First-principles data

| Crystal | Space group | System | Method | Remark | Result |
|---|---|---|---|---|---|
| TaAlO4 | Pbcn, orthorhombic | Ta antisite on the Al site (Ta_Al) | DD-RSH-CAM | further charges may be stable | (+2/0) level relative to the valence band maximum 4.93 eV; (+2/0) level's depth below the conduction band minimum 1.24 eV; (0/-2) level relative to the valence band maximum 5.37 eV; (0/-2) level's depth below the conduction band minimum 0.80 eV |
| KF·2H2O | Pmc2_1, orthorhombic | vacant K site (Va_K) | r2SCAN+rVV10 with HSE06 band edges | further charges may be stable | (0/-1) level relative to the valence band maximum 2.88 eV; (0/-1) level's depth below the conduction band minimum 4.39 eV |
| Ba4Nb2TeO12 | R3m | Nb vacancy, site 3a at 0 0 0.29 | HSE06 | - | (+1/0) level relative to the valence band maximum 0.75 eV; (+1/0) level's depth below the conduction band minimum 3.68 eV; (-2/-5) level relative to the valence band maximum 1.67 eV; (-2/-5) level's depth below the conduction band minimum 2.76 eV |
| Zn3WN4 | Pmn21 | Mn on Zn's site, site 4b at 0.25 0.33 0.5 | r2SCAN with HSE06 band edges | - | (0/-1) level relative to the valence band maximum 3.69 eV |
| ZnSnAsP | I212121 | P vacancy | r2SCAN with HSE06 band edges | further charges may be stable | (0/-1) level relative to the valence band maximum 0.69 eV; (0/-1) level's depth below the conduction band minimum 0.44 eV |
| BiY3O3 | C2/m, monoclinic | Bi antisite on the O site (Bi_O), site 4i at 0.06 0 0.19 | HSE06 | further charges may be stable | (0/-1) level relative to the valence band maximum 0.00 eV; (0/-1) level's depth below the conduction band minimum 0.71 eV |
| α-Al2O3 | R-3c, rhombohedral | vacancy–Y defect pair (Va_Al–Y_Al) | HSE06 | the host may rearrange around Y_Al–v_Al(+3); Y_Al–v_Al(+2) can rearrange into a lower defect; the host may rearrange around Y_Al–v_Al(+2); Y_Al–v_Al can rearrange into a lower defect | (+3/+2) level relative to the valence band maximum 0.08 eV; (+3/+2) level's depth below the conduction band minimum 8.02 eV |
| KAsF6 | R-3m, rhombohedral | S substituting for F (S_F) | r2SCAN with HSE06 band edges | further charges may be stable | (0/-1) level relative to the valence band maximum 5.77 eV; (0/-1) level's depth below the conduction band minimum 2.19 eV |
| Ni3Cs2S4 | P6_3/mmc, hexagonal | vacant Ni site (Va_Ni) | r2SCAN+rVV10 with HSE06 band edges | further charges may be stable | (+2/0) level relative to the valence band maximum 0.48 eV; (+2/0) level's depth below the conduction band minimum 1.90 eV; (-1/-2) level relative to the valence band maximum 1.97 eV; (-1/-2) level's depth below the conduction band minimum 0.41 eV |
| AlIrFeTi | F-43m, cubic | Ge substituting for Al (Ge_Al) | r2SCAN with HSE06 band edges | - | (+1/0) level relative to the valence band maximum 1.62 eV; (+1/0) level's depth below the conduction band minimum 0.00 eV |
| V2Ca2O7 | C2/m, monoclinic | interstitial H (H_i) | r2SCAN with HSE06 band edges | - | (+1/0) level relative to the valence band maximum 3.34 eV; (+1/0) level's depth below the conduction band minimum 1.44 eV |
| TaOI2 | C2/m, monoclinic | S substituting for O (S_O) | HSE06 | - | (0/-1) level relative to the valence band maximum 1.65 eV; (0/-1) level's depth below the conduction band minimum 0.03 eV |